r²SCAN run on Ni5PdS8 (space group F-43m) finished: real relative permittivity (n² − k²) at 633 nm = -7.8, ε2 at 633 nm = 18
r²SCAN run on orthorhombic NiRu5Ga6 (space group Immm, No. 71) finished: real relative permittivity (n² − k²) at 633 nm = 3.5, ε2 at 633 nm = 13